Computed values

With r2SCAN with HSE06 band edges, we obtain for O vacancy in fergusonite LaNbO4 (C2/c) (site 8f at 0.15 0.29 0.66) (remark: further charges may be stable) a zero-phonon line for hole capture in charge state +1 of 3.65 eV, a d_FC (hole capture, initial charge state +1) of 1.33 eV, an average phonon energy ⟨ħω⟩ for hole trapping at a defect of charge +1 of 46 meV, a HR factor S, lower limit (h⁺ capture, charge state +1) of 28.9, a classical NMP hole-capture barrier (initial charge state +1) of 1.02 eV and a peak emission energy E_em for hole capture at charge +1 (if radiative) of 2.32 eV.

With HSE06, we obtain for Au2Cl2Se (P-1) a computed E_g (direct) of 1.26 eV, a computed E_g^SOC of 0.52 eV and a computed direct gap E_g,dir with spin-orbit coupling included of 1.27 eV.